Computed values

Within DFT (r2SCAN), hexagonal elpasolite Cs2NaGaF6 is found to have a net moment per formula unit of 0.00 μB. β-Ba2TiO4 was studied in r²SCAN+rVV10, where its magnetic moment per formula unit equals 0.00 μB.